First-principles data

r²SCAN+rVV10 gives Na3Y2ScSe6 in C2/m an EFG Vzz (Y) of 0.90 ×10²¹ V/m², an Y quadrupolar asymmetry parameter ηQ of 0.11, an EFG Vzz (Sc) of -0.182 ×10²¹ V/m², a Sc quadrupolar asymmetry parameter ηQ of 0.48, a size of the Sc NMR quadrupolar coupling CQ of 0.971 MHz and a frequency of the uppermost Sc NQR line of 0.203 MHz.
DFT (PBEsol) predicts that Ca4OS3 in Pmn21 has a lowest ω_opt(Γ) (< 0 if imaginary) of 41.73 cm^-1.
r2SCAN meta-GGA predicts that B2BaPt8Sr in P6/mmm has a size of the Sr NMR quadrupolar coupling CQ of 62.8 MHz, a frequency of the uppermost Sr NQR line of 10.5 MHz and a B quadrupolar asymmetry parameter ηQ of 0.00.
r2SCAN meta-GGA gives AuLa3Mg3Tl2 in P-62m a plasma frequency of 2.41 eV, an rms electron group velocity at EF of 2.49 ×10⁵ m/s, a ρ0 × λ of 25.4 ×10⁻¹⁶ Ω m², a ħω_p,min of 1.76 eV, a Drude plasma energy (maximum over directions) of 3.35 eV and a ρ × λ (best axis) of 15.2 ×10⁻¹⁶ Ω m².